the RPA on the spins' coupling (on r2SCAN+U's orbitals) gives NiPtF6 in R-3 (remark: too small to rank the orders) a lead of parallel spins by the RPA of 0.0 meV per magnetic atom.